DFT results

Al$_3$S$_2$ in R32, rhombohedral by PBEsol => DOS near E$_F$ (about ±0.2 eV) 0.374 states/eV per atom, elastic constant C$_{11}$ 55.38 GPa, elastic constant C$_{12}$ 66.63 GPa, elastic constant C$_{13}$ 13.94 GPa, elastic constant C$_{33}$ 89.36 GPa, elastic constant C$_{44}$ -1.89 GPa
Os in P63/mmc, +1.6% biaxial strain in the (0001) plane by r2SCAN => DOS near E$_F$ (about ±0.2 eV) 0.585 states/eV per atom, average v$_F$ 7.985 10⁵ m/s, strain energy E$_s$ 19.03 meV per atom, average of the two in-plane principal stresses (tension taken as positive) 13.07 GPa